Calculated properties

[r2SCAN] D03 Co₃Fe: imaginary permittivity ε″ at 633 nm = 18
[r2SCAN shifted to the HSE06 gap] Cu₂B₂SeS₃ [C2]: a-axis refractive index at 589 nm = 2.85, refractive index along the b axis at 589 nm = 2.88, RI (λ = 589 nm, ⊥ ab plane) = 2.94
[r2SCAN] Y3In3Bi2O14 [C2]: volume per atom = 13.4 Å^3/atom
[r2SCAN] Sn₄InSr [F4̄3m]: volume per atom = 29.5 Å^3/atom
[HSE06] melt-quenched amorphous O₇₁.₄₃Ta₂₈.₅₇, Na interstitial, mean over sites (remark: this method failed its lab check; a learned potential made the glass; the carrier often lies away from the defect): (1+/0) donor level above the valence band = 4.52 eV, (1+/0) donor level below the conduction band = 0.36 eV
[HSE06 with spin–orbit coupling] ordered GeSe₀.₂S₀.₈ [C2/m]: intrinsic carrier concentration n_i at T = 300 K = 1.4e+17 cm⁻³, intrinsic carrier concentration n_i at T = 600 K = 2e+18 cm⁻³, intrinsic carrier concentration n_i at T = 900 K = 7.4e+18 cm⁻³
[r2SCAN] Zn₂Pt₂Y [I4/mmm]: imaginary dielectric function ε_2 (interband only) at 3 eV = 10, imaginary dielectric function ε_2 (interband only) at 5 eV = 6.8
[r2SCAN] BiAgPd₂ [Fm3̄m]: distance between the nearest palladium and silver atoms = 2.87 angstrom, distance between the nearest palladium and bismuth atoms = 2.87 angstrom
[HSE06] WSrF₅ [C2/c]: theoretical smallest direct band-gap energy E_g,dir = 3.19 eV
[r2SCAN+U] Na3CoPd3O8 [C2/m]: ΔH_f = -1.10 eV per atom
[r2SCAN] WYB₄ [Pbam]: average Bader charge of Y = 1.77 e, average Bader charge of W = 0.78 e, average Bader charge of B = -0.64 e
[r2SCAN+rVV10] InNiSb [F4̄3m]: net magnetization = 0.00 μB/atom
[r2SCAN+rVV10] BiAu₂Ba₂ [Immm]: Fermi-level density of states = 0.35 per eV per atom
[r2SCAN] D019 Mn₃Ge, Ge 3d photoelectron line, reference: germanium, in space group 227: binding energy with respect to E_F = 28.96 eV, XPS binding energy shift = -0.40 eV, initial-state CLS = -0.08 eV, core-level shift due to final-state effects = -0.32 eV
[r2SCAN] GaPt₂SrSi [P4/nmm]: zz component of the Sr electric-field-gradient tensor in its principal axis system = 3.18 ×10²¹ V/m², electric field gradient asymmetry η at the strontium nucleus = 0.00, Sr NQCC (absolute value) = 23.5 MHz, frequency of the uppermost Sr NQR line = 3.91 MHz, zz component of the Ga electric-field-gradient tensor in its principal axis system = -2.37 ×10²¹ V/m², electric field gradient asymmetry η at the gallium nucleus = 0.00
[r2SCAN] (011̄3)-oriented Mg₃B₂I₁₂ surface [P3̄]: surface energy per unit area = 0.08 J/m2
[r2SCAN] AlMnAu₂ [P4/mmm]: plasma frequency = 5.91 eV, root mean square (RMS) electron velocity on the Fermi surface = 8.88 ×10⁵ m/s, electrical resistivity times electron MFP = 13.0 ×10⁻¹⁶ Ω m², ħω_p,min = 5.87 eV, ħω_p (max) = 5.98 eV, figure of merit ρλ along the optimal transport axis = 13.0 ×10⁻¹⁶ Ω m²
[r2SCAN] Au₄Nb [I4/mmm]: plasma frequency = 6.13 eV, root mean square (RMS) electron velocity on the Fermi surface = 7.42 ×10⁵ m/s, electrical resistivity times electron MFP = 10.3 ×10⁻¹⁶ Ω m², ħω_p,min = 5.03 eV, ħω_p (max) = 6.61 eV, figure of merit ρλ along the optimal transport axis = 9.10 ×10⁻¹⁶ Ω m²
[HSE06+BSE] sodium dititanate (Na₂Ti₂O₅) [C2/m]: binding energy of the lowest Q = 0 exciton = 1.523 eV, first bright exciton energy E_X = 3.877 eV, BSE refractive index at 589 nm = 1.956
[r2SCAN] RhSr₂TeO₆ [C2/m]: shear modulus = 49.9 GPa, Young's modulus E = 132 GPa, Poisson coefficient = 0.32, calculated density = 6.04 g cm⁻³, incompressibility K = 116 GPa, universal anisotropic index = 2.0
[r2SCAN] Rh₆HfGe₄ [P6̄m2]: Re ε_r at 633 nm wavelength = 3.1, imaginary permittivity ε″ at 633 nm = 23
[r2SCAN with the RPA's correction] MgGeB₂O₆ [R3̄], neutral O vacancy: formation energy of a neutral O vacancy including the random phase approximation correction = 6.12 eV
[r2SCAN+U+rVV10] NiMgCs₂Br₆ [R3̄m]: per-atom electron population of the occupied Cs(5p) states = 6.0, centroid of the occupied Cs 5p PDOS (E_VBM = 0) = -6.55 eV, per-atom electron population of the occupied Ni(3d) states = 8.3, centroid of the occupied Ni 3d PDOS (E_VBM = 0) = -3.53 eV, per-atom electron population of the occupied Br(4p) states = 5.7, centroid of the occupied Br 4p PDOS (E_VBM = 0) = -1.45 eV
[PBEsol] Zr3TaN [Pm-3m]: N(E) within ~0.4 eV of E_F = 0.658 states/eV per atom